Task: estimate the DD-r²SCANH result for a neutral Se vacancy (next to 3 Ba, 1 Ca and 2 Sr) in Ba2SrCaSe4 (space group P2/m) (32-atom cell) (remark: doubtful: the k-mesh, or the interpolation on it, may be too coarse).
Answer: calculated widest gap in the density of states around E_F 2.662 eV and calculated ε(lowest unoccupied) − ε(highest occupied) 0.695 eV